Calculated properties

monolayer MoSSe (S side down)/IrO<sub>2</sub>(110) was studied in r2SCAN+rVV10 with HSE06 band edges (remark: this method failed a lab check: a barrier's change between two contacts, against spectra), where its electron barrier equals 1.168 eV and its hole barrier equals 0.78 eV.

Ir2Si on Ge(001) was studied in r2SCAN with HSE06 band edges, where its electron barrier equals 0.80 eV and its hole barrier equals -0.15 eV.